monoclinic PdFe3P8 [P2/m]
functional: r²SCAN
formation energy relative to the convex hull: 60 meV atom⁻¹
E_coh per atom: 4.15 eV per atom
electronic DOS g(EF): 0.12 per eV per atom
unenhanced Sommerfeld coefficient γ: 3.4 mJ/(mol K²)
mass per unit volume: 5.38 g/cm^3

hexagonal NiV3Nb2 [P63/mmc]
functional: r²SCAN
formation energy relative to the convex hull: 23 meV atom⁻¹
E_coh per atom: 5.38 eV per atom
electronic DOS g(EF): 1.09 per eV per atom
unenhanced Sommerfeld coefficient γ: 15.42 mJ/(mol K²)
mass per unit volume: 7.60 g/cm^3

LiSn2SbTe4 [P2/m]
functional: r2SCAN+rVV10
formation energy relative to the convex hull: 23 meV atom⁻¹
E_coh per atom: 3.05 eV per atom
electronic DOS g(EF): 0.09 per eV per atom
unenhanced Sommerfeld coefficient γ: 1.76 mJ/(mol K²)
mass per unit volume: 6.14 g/cm^3
formation energy with SOC: -0.372 eV per atom

tetragonal OsVTa6 [I4/mmm]
functional: r²SCAN
formation energy relative to the convex hull: 19 meV atom⁻¹
E_coh per atom: 7.77 eV per atom
electronic DOS g(EF): 0.76 per eV per atom
unenhanced Sommerfeld coefficient γ: 14.24 mJ/(mol K²)
mass per unit volume: 16.29 g/cm^3
formation energy with SOC: -0.213 eV per atom